Computed values

* hexagonal Ti2AlC(0001) on cubic ZrMo2(111), fit 3: r2SCAN+rVV10 W_sep 4.90 J m-2, shortest interfacial contact distance 2.61 Å, Φ(film) − Φ(substrate) 0.0699 eV
* P212121 ZnO2H2(010) on Fddd RuGa2(010): r2SCAN+rVV10 W_sep 1.32 J m-2, shortest interfacial contact distance 1.98 Å, interface dipole potential step ΔV -0.39 eV